Simulation summary

At the r2SCAN shifted to the HSE06 gap level, LaPtO3 in C2/m shows a calculated onset above band gap of 0.70 eV, an onset of direct absorption at 10 per μm of 3.74 eV, a direct absorption at 589 nm of 0.00 per μm and an efficiency of an ideal solar cell 0.5 μm thick by direct absorption of 2.8 %.

According to r2SCAN+rVV10, KLi(NH2)2 in Pnma has an energy above hull of 0.0 meV/atom, a cohesive energy of 3.23 eV/atom and a density of 1.72 g/cm³.

According to r2SCAN+rVV10, SrAg5(10-10) on top of SnS(100) (remark: this method failed a lab check: work of separation) has a work of separation of 0.93 J/m².

At the DFT-r2SCAN level, Sc8Sb3PTe4 in R-3m shows a shear modulus of 42.9 GPa, a Young's modulus of 107 GPa, a Poisson ratio of 0.25, a density of 5.32 g/cm³, a hydrostatic bulk modulus of 70.3 GPa and a universal anisotropy index of 0.61.